rhombohedral Lu4Ni9As5 (space group R-3m, No. 166) by GGA-PBE => total spin moment 0.00 μB/formula unit
cubic potassium nitrate (space group P4332, No. 212) by r2SCAN+rVV10 => total spin moment 0.00 μB/formula unit
Ba2Pb2YCu3O8 (space group P2221) by r2SCAN+U => total spin moment 0.00 μB/formula unit
ScF3 (space group Pnma) by r2SCAN meta-GGA => total spin moment 0.00 μB/formula unit